Computed values

BaRh<sub>2</sub>Zn (R-3m) | r2SCAN meta-GGA | energy above the ground-state hull: 0.0 meV atom⁻¹ | atomization energy per atom: 3.95 eV atom⁻¹ | DOS at the Fermi level: 0.54 per eV per atom | bare electronic specific heat coefficient γ: 5.08 mJ/(mol K²) | density: 7.21 g/cm³
Mn<sub>2</sub>Al<sub>4</sub>GaGe (P-6m2), superlattice with 1/1 periodicity | PBEsol+DMFT | Sommerfeld coefficient γ: 21.896 mJ/(mol K²)
MnNiRh<sub>2</sub> (P4/mmm) | r2SCAN meta-GGA | energy above the ground-state hull: 41 meV atom⁻¹ | atomization energy per atom: 4.87 eV atom⁻¹ | DOS at the Fermi level: 0.90 per eV per atom | bare electronic specific heat coefficient γ: 8.52 mJ/(mol K²) | density: 10.28 g/cm³
GaTi5S8 (C2/m) | r2SCAN meta-GGA | energy above the ground-state hull: 78 meV atom⁻¹ | atomization energy per atom: 5.01 eV atom⁻¹ | DOS at the Fermi level: 0.42 per eV per atom | bare electronic specific heat coefficient γ: 14.0 mJ/(mol K²) | density: 3.61 g/cm³